Calculated properties

HSE06 gives orthorhombic K2Na2Sb2F10·3H2O (space group Cmcm, no. 63) a computed E_g^dir of 6.13 eV, a computed band gap with SOC of 6.03 eV and a computed smallest direct gap including spin–orbit coupling (SOC) of 6.10 eV.
PBEsol+DMFT predicts that tetragonal Br5 Cl1 Cs2 Ru1 (space group I4mm, no. 107) has a largest paramagnetic-state d-shell local moment at long times of 1.738 Bohr magnetons and a largest instantaneous d-shell moment m_inst of 2.132 Bohr magnetons.
r²SCAN+rVV10 predicts that tetragonal K2 Sn1 Sr1 Te4 (space group I-42m, no. 121) has an E above hull of 25 meV atom⁻¹, a cohesive energy of 3.27 eV atom⁻¹, a mass per unit volume of 4.61 g/cm3 and a ΔH_f (incl. SOC) of -1.110 eV atom⁻¹.
r2SCAN predicts that Sm2MgSi2 (space group P4/mbm) has a formation energy per atom of -0.77 eV atom⁻¹.
r²SCAN + spin-orbit coupling predicts that triclinic C16H8Cl2Cu2N4O2 (space group P-1, no. 2) (remark: The undoped crystal's own electrons and holes change the coefficient by 10 μV/K or more up to 10¹⁹ per cm³ at 300 K, up to 10²⁰ at 600 K and up to 10²¹ at 900 K, and the second set's often at heavier doping and lower temperature too. Those values hang on the gap, and on giving electrons and holes the same relaxation time. r2SCAN usually makes a gap too narrow. HSE06 gives these bands a gap of 0.80 eV; The holes are so heavy that they may hop rather than move in bands, which the calculation assumes) has an intrinsic Seebeck coefficient at room temperature of -41 uV/K, an intrinsic Seebeck coefficient at 600 K of 95 uV/K and an intrinsic Seebeck coefficient at 900 K of 142 uV/K.
r²SCAN+rVV10 predicts that orthorhombic Cl1 O3 S1 Tb1 (space group Pnma, no. 62) (remark: 4f moments left out) has a magnetic moment of 0.00 μB/atom.
r2SCAN gives orthorhombic Au1 Si3 Y2 (space group Fmmm, no. 69) an absorptive part of the interband relative permittivity at 3 eV of 15 and an absorptive part of the interband relative permittivity at 5 eV of 8.0.
r2SCAN predicts that Y2Rh4In3 (space group Cmce) has an absorptive part of the interband relative permittivity at 3 eV of 12 and an absorptive part of the interband relative permittivity at 5 eV of 6.7.